Computed values

## Fe3Co [P4_2/mmc]
r2SCAN results
highest magnetic moment on any atom: 2.88 Bohr magnetons
J_s: 2.49 T
abs((N_↑ − N_↓)/(N_↑ + N_↓)) at E_F: 17 %
energetic preference for ferromagnetism over the lowest-lying alternative ordering: 193 meV per magnetic atom
experimental value: Fe3Co (phase not stated): saturation magnetisation 2.504 T (298 K)